formula & symmetry & theory & result \\
\hline
CuInSeS & P1 & DFT-HSE06 & cell volume (Z = 4) 370.9 Å³; volume per atom 23.18 Å³ \\
KSc$_4$Te$_6$ & Cmcm & r²SCAN+rVV10 & volume of the unit cell (44 atoms) 1288 Å³; volume per atom 29.28 Å³ \\
Na$_3$Cr$_6$O$_{13}$ & C2/m & PBE+U & volume of the conventional unit cell (Z = 2) 510.0 Å³ \\
NbWSe$_2$Te$_2$ & P-6m2 & rev-vdW-DF2 & unit cell volume 140.8 Å³; number of atoms in the cell 6 \\